Calculated properties

| Crystal | Space group | Theory | Magnetic moment [μB/formula unit] |
|---|---|---|---|
| Fe₄Pt | I4/m | r2SCAN meta-GGA | 11.9 |
| FeAlSb₂O₈ | P2/m | HSE06 hybrid DFT | 0.00 |